Calculated properties

Co4Fe11MnNi2Pd2 (No. 107), with the lattice vectors of MnFe11Pt4Pd2Ni2
functional: PBEsol
mean distance to the nearest neighbour: 2.522 Å
mean distance from the Co site to its 12 nearest neighbours: 2.551 Å